Simulation summary

Task: estimate the DFT-r2SCAN result for monoclinic ditin trisulfide (C2/m).
Answer: mean distance from the Sn site to its 6 nearest neighbours 2.705 Å